Simulation summary

intermetallic V2Cu3Au (No. 6) / PBEsol / unit-cell volume (6 atoms) 78.01 Å³
Ge2W (I4/mmm) / HISS / unit-cell volume 88.26 Å³ / number of formula units Z 2
zinc-blende MgSe (F-43m) / PBE / unit-cell volume (8 atoms) 216.0 Å³
CaMg2SbAs (No. 156) / r²SCAN+rVV10 / unit-cell volume 127.8 Å³ / number of atoms in the cell 5